DFT results

Compound  Symmetry  Method  Result
TiVN2  Pmm2  DFT (r2SCAN)  volume of the conventional unit cell (4 atoms) 36.58 Å³
cubic Mg$_{4}$Se$_{3}$S  Pm$\bar{3}$m, cubic  DFT (PBEsol)  unit cell volume (8 atoms) 156.1 Å³
triclinic Ag$_{4}$Zn$_{2}$Si$_{2}$Se$_{7}$S  P1, triclinic  DFT (r2SCAN)  unit-cell volume 380.0 Å³; number of atoms in the cell 16
rhombohedral Ga$_{4}$PSb$_{3}$  R3m, rhombohedral  PET-MAD-S 1.6 (machine-learned potential)  volume of the unit cell (hexagonal axes, 24 atoms) 640.4 Å³; volume per atom 26.68 Å³
Sc12Co6Al  Im-3  DFT (r2SCAN)  unit cell volume (38 atoms) 719.3 Å³
NdErO2(CN2)  P3m1  DFT (r2SCAN)  unit-cell volume (7 atoms) 102.0 Å³
rhombohedral In$_{4}$Ga$_{3}$P$_{3}$As$_{4}$  R3m, rhombohedral  DFT (r2SCAN)  conventional cell volume (hexagonal axes, Z = 3) 1044 Å³
orthorhombic Ta$_{3}$W$_{2}$Nb$_{3}$  Imm2, orthorhombic  DFT (PBEsol)  cell volume 272.1 Å³; number of atoms in the cell 16; volume per atom 17.01 Å³